Calculated properties

## Ca2Ge3O8 in C2/m, N on O's site, site 4i at 0.1 0 0.4
r2SCAN with HSE06 band edges results
remark: further charges may be stable
emission bandwidth at room temperature for electron capture by a center of charge 0: 0.72 eV

## Ba₂CaBi₂ in Cmc2₁, barium self-interstitial (Baᵢ)
r2SCAN+rVV10 with HSE06 band edges results
remark: further charges may be stable
luminescence band width at room temperature for capture of a hole by the defect with charge +1: 0.25 eV

## LaMg₃Bi₃ in R-3, lanthanum-on-magnesium antisite defect (LaMg)
r2SCAN+rVV10 with HSE06 band edges results
luminescence band width at room temperature for capture of a hole by the defect with charge 0: 0.21 eV

## YCo₃O₆ in C2/m, cobalt vacancy (VCo), Wyckoff position 2d (0, 0.5, 0.5)
r2SCAN with HSE06 band edges results
remark: further charges may be stable
emission bandwidth at room temperature for electron capture by a center of charge 0: 0.32 eV

## hexagonal antiperovskite Ba3SbN in P63/mmc, C on N's site
r2SCAN+rVV10 with HSE06 band edges results
luminescence band width at room temperature for capture of a hole by the defect with charge -1: 0.33 eV

## Mg₂CdZnSe₄ in I-42m, lithium-on-cadmium substitution (LiCd)
r2SCAN+rVV10 with HSE06 band edges results
remark: further charges may be stable
emission bandwidth at room temperature for electron capture by a center of charge 0: 0.45 eV

## Rh2O3(II)-type In₂O₃, vanadium-on-indium substitution
r2SCAN with HSE06 band edges results
remark: further charges may be stable
luminescence band width at room temperature for capture of a hole by the defect with charge +1: 0.54 eV

## NaTa₃O₈ in Ibam, tantalum-on-sodium antisite defect (TaNa)
r2SCAN with HSE06 band edges results
remark: further charges may be stable
luminescence band width at room temperature for capture of a hole by the defect with charge +3: 0.67 eV

## YBiO₃ in Pnma, bismuth-on-yttrium antisite defect (BiY)
r2SCAN with HSE06 band edges results
remark: further charges may be stable
emission bandwidth at room temperature for electron capture by a center of charge +2: 0.68 eV

## Sr₆TiO₈ in Fm-3m, nitrogen-on-oxygen substitution (NO), crystallographic site 24e, x/a = 0.2, y/b = 0, z/c = 0
r2SCAN with HSE06 band edges results
remark: further charges may be stable
emission bandwidth at room temperature for electron capture by a center of charge 0: 0.70 eV

## ordered CdTe₀.₂₅Se₀.₇₅ in Pmm2, cadmium vacancy (VCd), Wyckoff site 1a, x = 0, y = 0, z = 0
r2SCAN+rVV10 with HSE06 band edges results
remark: further charges may be stable
emission bandwidth at room temperature for electron capture by a center of charge -1: 0.24 eV

## RbNa₂BO₃ in Pmmn, praseodymium-on-sodium substitution (PrNa)
r2SCAN with HSE06 band edges results
remark: further charges may be stable
luminescence band width at room temperature for capture of a hole by the defect with charge +1: 0.65 eV

## sinoite (Si₂ON₂), magnesium-on-silicon substitution (MgSi)
r2SCAN with HSE06 band edges results
emission bandwidth at room temperature for electron capture by a center of charge -1: 0.76 eV

## orthorhombic BaSi2 in Pnma, Si vacancy, site 4c at 0.41 0.25 0.59
r2SCAN with HSE06 band edges results
emission bandwidth at room temperature for electron capture by a center of charge +1: 0.25 eV

## β-Li₃PO₄, oxygen self-interstitial (Oᵢ)
r2SCAN with HSE06 band edges results
luminescence band width at room temperature for capture of a hole by the defect with charge -1: 0.97 eV

## LiTaO₃ in Pnma, tantalum vacancy (VTa)
r2SCAN with HSE06 band edges results
emission bandwidth at room temperature for electron capture by a center of charge -4: 0.75 eV

## wolframite-type ScNbO₄, chlorine-on-oxygen substitution (ClO), 4g site at (0.24, 0.11, 0.59)
r2SCAN with HSE06 band edges results
luminescence band width at room temperature for capture of a hole by the defect with charge 0: 0.62 eV

## Cu₆TaNbSe₈ in F-43m, magnesium-on-copper substitution (MgCu)
r2SCAN with HSE06 band edges results
remark: further charges may be stable
luminescence band width at room temperature for capture of a hole by the defect with charge 0: 0.19 eV

## BaSiO₃ in R-3m, silicon vacancy (VSi), Wyckoff position 6c at (0, 0, 0.38)
r2SCAN with HSE06 band edges results
emission bandwidth at room temperature for electron capture by a center of charge -3: 0.63 eV

## TiSnO4 in Cm, Al on Ti's site, site 2a at 0 0 0
r2SCAN with HSE06 band edges results
emission bandwidth at room temperature for electron capture by a center of charge 0: 0.68 eV

## Ba2TeSe2 in I4/mmm, Se vacancy
r2SCAN+rVV10 with HSE06 band edges results
remark: further charges may be stable
emission bandwidth at room temperature for electron capture by a center of charge +2: 0.54 eV

## Li₂Pt(IO₃)₆ in P3, hydrogen at an interstitial site (Hᵢ)
r2SCAN with HSE06 band edges results
remark: further charges may be stable
luminescence band width at room temperature for capture of a hole by the defect with charge 0: 0.64 eV

## HfSiO₄ in I4₁/amd, aluminum at an interstitial site (Alᵢ)
r2SCAN with HSE06 band edges results
luminescence band width at room temperature for capture of a hole by the defect with charge 0: 0.69 eV

## 4H-SiC, tantalum at an interstitial site (Taᵢ)
r2SCAN with HSE06 band edges results
luminescence band width at room temperature for capture of a hole by the defect with charge +1: 0.42 eV